| Compound | Symmetry | Method | Distance to the convex hull [meV per atom] | Atomisation energy per atom [eV atom⁻¹] | Density of states at the Fermi level [per eV per atom] | Bare Sommerfeld coefficient [mJ/(mol K²)] | Theoretical density [g/cm3] | E_form (SOC) [eV atom⁻¹] |
|---|---|---|---|---|---|---|---|---|
| Ca3YPu2N6 | C2/m | r²SCAN | 0.0 | 5.27 | 0.32 | 8.9 | 7.28 | -1.518 |
| Ir2CrAl | I4/mmm | r²SCAN | 23 | 5.95 | 0.40 | 3.76 | 14.1 | -0.603 |